First-principles data

Formula & Space group & Case & Method & Remark & Result \\
\hline
olivine-type beryllium aluminate (121) surface & - & - & DFT (r2SCAN) & - & surface IP 7.18 eV \\
pyrite-type zinc diselenide (100) surface & - & terminated by Se over Zn, from the bulk band edges & hybrid DFT (HSE06) & - & surface IP 5.38 eV \\
Na$_{2}$Nb$_{2}$(P$_{2}$O$_{7}$)$_{3}$ (11$\bar{2}$0) surface & P6$_{3}$/m & terminated by 4 O over 2 O (out of P$_{2}$O$_{2}$), half a layer of O, 2 P (out of P$_{2}$O$_{2}$) and P$_{4}$O, from the bulk band edges & DFT (r2SCAN) & - & surface IP 10.52 eV \\
CsPb(CO$_{3}$)F (cesium lead carbonate fluoride) & P$\bar{6}$m2 & (0001) slab, terminated by PbCO$_{3}$ over CsF, from the bulk band edges & hybrid DFT (HSE06) & - & surface IP 6.66 eV \\
Ba$_{2}$CaUO$_{6}$ (barium calcium uranium oxide) & P2$_{1}$/c & (010) slab, terminated by O over O and Ba$_{2}$CaUO$_{2}$, from the bulk band edges & hybrid DFT (HSE06) & - & surface IP 6.64 eV \\
paracostibite (cobalt antimony sulfide) & - & (100) slab, terminated by SbS over Co, from the bulk band edges & DFT (r2SCAN) & - & surface IP 5.04 eV \\
Tm(NO$_{3}$)$_{3}$ (thulium nitrate) & P2$_{1}$/c & (101) slab, terminated by O (out of NO$_{3}$) over O (out of NO), half a layer of O, N (out of NO), TmO, NO$_{2}$ (out of NO$_{3}$) and NO$_{2}$, from the bulk band edges & r²SCAN+rVV10 & 4f levels left out & surface IP 8.14 eV \\
Sr$_{2}$Al$_{6}$O$_{11}$ (strontium aluminum oxide) & Pnnm & (001) slab, terminated by AlO$_{2}$ (out of AlO$_{4}$) over Sr$_{4}$Al$_{2}$O$_{6}$, from the bulk band edges & hybrid DFT (HSE06) & - & surface IP 6.68 eV \\
V2Cr2GaSe8 & Imm2 & (110) surface, 10.1 Å film & r²SCAN+rVV10 & - & surface IP 5.37 eV \\
MoO2 & Pnma & (111) surface & DFT (r2SCAN) & - & surface IP 5.59 eV \\
CdZn$_{2}$Te$_{3}$ (cadmium zinc telluride) & Cc & (010) slab & r²SCAN+rVV10 & - & surface IP 5.42 eV \\
AgMg$_{2}$GaTe$_{4}$ (silver magnesium gallium telluride) & I$\bar{4}$2m & (001) slab, terminated by half a layer of Mg over 2 Te, from the bulk band edges & r²SCAN+rVV10 & - & surface IP 6.35 eV \\
BaSr$_{2}$O$_{3}$ (barium strontium oxide) & Immm & (103) slab, terminated by BaSr$_{2}$O$_{3}$ over BaSr$_{2}$O$_{3}$, from the bulk band edges & hybrid DFT (HSE06) & - & surface IP 4.04 eV \\
BaFe2(PO4)2 & P1 & (001) surface, ending in Fe over O, from the bulk band edges & r²SCAN+U & - & surface IP 5.36 eV \\
PbB$_{4}$O$_{7}$ (lead tetraborate) & Pmn2$_{1}$ & (010) slab & DFT (r2SCAN) & - & surface IP 6.88 eV \\
Mg$_{3}$BN$_{3}$ (magnesium boron nitride) & P4/mmm & (110) slab, terminated by Mg$_{3}$BN$_{3}$ over Mg$_{3}$BN$_{3}$, from the bulk band edges & DFT (r2SCAN) & - & surface IP 3.49 eV \\
Ag2SiSe3 & Cmc21 & (100) surface, 18.0 Å film & DFT (LDA) & - & surface IP 5.54 eV \\
ordered WS$_{1.4}$Se$_{0.6}$ & - & two-dimensional (2D) nanosheet & DFT-PBEsol & doubtful & IP 5.44 eV \\
ordered Hf$_{0.875}$Zr$_{0.125}$O$_{2}$ (101) surface & I$\bar{4}$m2 & terminated by 2 O over 2 O and Hf$_{3}$Zr, from the bulk band edges & DFT (r2SCAN) & - & surface IP 7.56 eV \\
tysonite-type bismuth trifluoride (10$\bar{1}$0) surface & - & terminated by F over BiF, F, F and BiF, from the bulk band edges & DFT (r2SCAN) & - & surface IP 7.94 eV \\
ScSiSe3 & R-3 & (0001) surface, ending in 3 Se over Si, from the bulk band edges & hybrid DFT (HSE06) & - & surface IP 6.66 eV \\
CaYO$_{2}$(O$_{2}$) & Cm & (010) slab & DFT (r2SCAN) & - & surface IP 4.81 eV \\
CaMgSi (calcium magnesium silicide) & Pnma & (100) slab, terminated by Ca over Mg, from the bulk band edges & hybrid DFT (HSE06) & - & surface IP 2.09 eV \\
CsYSnCl$_{6}$ (cesium yttrium tin chloride) & P312 & (11$\bar{2}$0) slab, 14.3 Å thick film & DFT (r2SCAN) & - & surface IP 6.48 eV \\